Calculated properties

SrSn3Te4(01-18) in #166; r²SCAN+rVV10; surface energy: 0.32 J m⁻²
IrO3(10-14) in #167; r2SCAN; surface energy: 1.04 J m⁻²
Sr2Ca2P2O(001) in #139, top layer Sr, then P; r2SCAN; surface energy: 0.54 J m⁻²
AuCu5(100) in #65, d_slab = 11.0 Å; PET-MAD-S 1.6 (machine-learned potential); surface energy: 1.61 J m⁻²
Sr4PdO6(12-32) in #167; r2SCAN; surface energy: 1.16 J m⁻²
BaSO4(110) in #62; r2SCAN; surface energy: 0.50 J m⁻²
Y7TcSi8O28(1-10) in #1; r2SCAN; surface energy: 1.12 J m⁻²
Ta3O2(111) in #123; r2SCAN; surface energy: 1.95 J m⁻²
Y2BC2(105) in #139; PBEsol; surface energy: 1.84 J m⁻²
WC-type NbN(10-10); r²SCAN+rVV10; surface energy: 3.21 J m⁻²
Lu2Zr2O7 in C2/m, (110) surface, 5.4 Å film; r²SCAN+rVV10 (remark: doubtful: it includes the strain energy of another functional's geometry); surface energy: 1.41 J m⁻²
Zr5Al3 in I4/mcm, (001) surface; r2SCAN; surface energy: 1.77 J m⁻²